Calculated properties

Within r2SCAN+rVV10, As2Te3 in P6_3cm is found to have a shear modulus of elasticity of 12 GPa and an E-modulus of 28 GPa. Within DFT-r2SCAN, SnGa2Ni2 in P-3m1 is found to have a shear modulus of elasticity of 52.7 GPa, an E-modulus of 138 GPa, a Poisson ratio (ν) of 0.31, a mass density of 8.22 g/cm3, a bulk modulus B of 123 GPa and a Ranganathan–Ostoja-Starzewski anisotropy index of 0.35. Within DFT-r2SCAN, Au4LaCa3 in Im-3m is found to have a shear modulus of elasticity of 22.9 GPa, an E-modulus of 61.2 GPa, a Poisson ratio (ν) of 0.33, a mass density of 8.94 g/cm3, a bulk modulus B of 61.6 GPa and a Ranganathan–Ostoja-Starzewski anisotropy index of 0.00. Cu3Se2F2 in P2_1/c was studied in DFT-r2SCAN, where its shear modulus of elasticity equals 14.9 GPa, its E-modulus equals 40.3 GPa, its Poisson ratio (ν) equals 0.35, its mass density equals 5.38 g/cm3, its bulk modulus B equals 27.6 GPa and its Ranganathan–Ostoja-Starzewski anisotropy index equals 6.3. Within DFT-r2SCAN, AlSrF5 in P2_1/c is found to have a shear modulus of elasticity of 35.6 GPa, an E-modulus of 91.6 GPa, a Poisson ratio (ν) of 0.29, a mass density of 3.93 g/cm3, a bulk modulus B of 70.5 GPa and a Ranganathan–Ostoja-Starzewski anisotropy index of 1.1. Within DFT-r2SCAN, GdAl3 in R-3m is found to have a shear modulus of elasticity of 55.3 GPa, an E-modulus of 132 GPa, a Poisson ratio (ν) of 0.20, a mass density of 5.04 g/cm3, a bulk modulus B of 71.4 GPa and a Ranganathan–Ostoja-Starzewski anisotropy index of 0.39. In experiments on GdAl3 (P63/mmc), the density is 4.979 g/cm³ (X-ray density). Within r2SCAN+rVV10, La2MgAl7 in P-4m2 is found to have a shear modulus of elasticity of 34 GPa and an E-modulus of 88 GPa. NaMn5Al4Si5O24As in I-4c2 was studied in r2SCAN+U, where its shear modulus of elasticity equals 91 GPa and its E-modulus equals 232 GPa. Within DFT-r2SCAN, GaAg3La2 in Pmm2 is found to have a shear modulus of elasticity of 21.5 GPa, an E-modulus of 57.8 GPa, a Poisson ratio (ν) of 0.34, a mass density of 7.64 g/cm3, a bulk modulus B of 53.8 GPa and a Ranganathan–Ostoja-Starzewski anisotropy index of 0.74. ZnTi3O in Cmcm was studied in DFT-r2SCAN, where its shear modulus of elasticity equals 98 GPa and its E-modulus equals 245 GPa. Within DFT-r2SCAN, CuCaCsH4 in P2_1/m is found to have a shear modulus of elasticity of 12.9 GPa, an E-modulus of 32.9 GPa, a Poisson ratio (ν) of 0.27, a mass density of 3.49 g/cm3, a bulk modulus B of 23.7 GPa and a Ranganathan–Ostoja-Starzewski anisotropy index of 1.3. Within r2SCAN+U, MnMgP4O12 in C2/c is found to have a shear modulus of elasticity of 39.7 GPa, an E-modulus of 98.8 GPa, a Poisson ratio (ν) of 0.25, a mass density of 2.97 g/cm3, a bulk modulus B of 63.0 GPa and a Ranganathan–Ostoja-Starzewski anisotropy index of 0.59. Ga5IrHf in P4/mmm was studied in DFT-r2SCAN, where its shear modulus of elasticity equals 47.2 GPa, its E-modulus equals 126 GPa, its Poisson ratio (ν) equals 0.33, its mass density equals 10.1 g/cm3, its bulk modulus B equals 126 GPa and its Ranganathan–Ostoja-Starzewski anisotropy index equals 0.33. Within r2SCAN+rVV10, C30H30N2O16Y2 in P-1 is found to have a shear modulus of elasticity of 9.4 GPa, an E-modulus of 24.7 GPa, a Poisson ratio (ν) of 0.31, a mass density of 1.82 g/cm3, a bulk modulus B of 15.4 GPa and a Ranganathan–Ostoja-Starzewski anisotropy index of 11. W2CuLi2O8 in P-1 was studied in DFT-r2SCAN, where its shear modulus of elasticity equals 53.3 GPa, its E-modulus equals 134 GPa, its Poisson ratio (ν) equals 0.25, its mass density equals 6.85 g/cm3, its bulk modulus B equals 72.2 GPa and its Ranganathan–Ostoja-Starzewski anisotropy index equals 1.8. CrMnO4 in Cmcm was studied in r2SCAN+U, where its shear modulus of elasticity equals 39.6 GPa, its E-modulus equals 98.2 GPa, its Poisson ratio (ν) equals 0.24, its mass density equals 3.74 g/cm3, its bulk modulus B equals 57.0 GPa and its Ranganathan–Ostoja-Starzewski anisotropy index equals 0.48.